1. RbSnO(AsO4) in Pna21: HSE06 magnetic moment per formula unit 0.00 μB
2. BiSc3O7 in Cmcm: HSE06 magnetic moment per formula unit 0.00 μB
3. Fe3Ir4Si in P-3m1: r²SCAN (remark: the magnetic order is undecided) magnetic moment per formula unit 0.83 μB
4. YWN2 in Pnma: r²SCAN magnetic moment per formula unit 0.00 μB
5. RbK2ZrTeBrF4 in I4mm: r²SCAN magnetic moment per formula unit 0.00 μB
6. Mn2GeSe4 in I-42m: DD-r2SCANH magnetic moment per formula unit 0.00 μB
7. UCu2P2O10 in C2/m: BEEF-vdW magnetic moment per formula unit 0.00 μB
8. NaCrSe2 in R-3m: HSEsol magnetic moment per formula unit 3.0 μB
9. MnFeSi2 in P21: r²SCAN magnetic moment per formula unit 3.14 μB
10. LuNi2TaO6 in R3: PBEsol+U magnetic moment per formula unit 0.00 μB
11. TiCoGe in P-62m: r²SCAN magnetic moment per formula unit 0.00 μB
12. Zr2TaB6 in P6/mmm: r²SCAN magnetic moment per formula unit 0.00 μB
13. AuCl in Ibam: r2SCAN+D4 magnetic moment per formula unit 0.00 μB
14. CuRuO3 in Im-3: r²SCAN magnetic moment per formula unit 1.5 μB
15. BaSiP2 in C2/c: r²SCAN magnetic moment per formula unit 0.00 μB
16. Bi2MgMnO6 in R3: r2SCAN+U magnetic moment per formula unit 0.00 μB
17. FePd8Pt2 in C2/m: r²SCAN magnetic moment per formula unit 6.64 μB
18. Mg5Ir2Pt in P4/mmm: r²SCAN magnetic moment per formula unit 0.00 μB
19. CoNi7Si8 in P-1: r2SCAN+rVV10 magnetic moment per formula unit 0.00 μB
20. TaCoCuAl in F-43m: r²SCAN magnetic moment per formula unit 0.00 μB
21. Mn2Fe5As4 in P4mm: r²SCAN magnetic moment per formula unit 0.00 μB
22. Nd2AuZnSi2 in P-6m2: LDA (VWN) (remark: another spin order may be lower) magnetic moment per formula unit 7.14 μB
23. Sc2Cu5Ga3 in Cmc21: r²SCAN magnetic moment per formula unit 0.00 μB
24. CuIn2Te3Br in P1: r2SCAN+rVV10 magnetic moment per formula unit 0.00 μB